Compound & Symmetry & Functional & Result & experimental value \\
\hline
high-temperature barium metasilicate & - & r2SCAN & density 4.41 g/cm³; energy above competing phases 15 meV/atom; cohesive energy 6.27 eV/atom & density = 4.399 g/cm³ (orthorhombic, 298 K) \\
ilmenite-type calcium metaplumbate & - & r²SCAN+rVV10 & density 6.86 g/cm³; energy above competing phases -13 meV/atom; cohesive energy 4.79 eV/atom & - \\
La₁₃Ga₂ & No. 2 & r2SCAN & density 6.19 g/cm³; energy above competing phases 44 meV/atom; cohesive energy 3.94 eV/atom & - \\
WRu₄Ga₃ & No. 229 & r2SCAN & density 11.96 g/cm³; energy above competing phases 36 meV/atom; cohesive energy 5.51 eV/atom; states at Fermi level 0.49 per eV per atom & - \\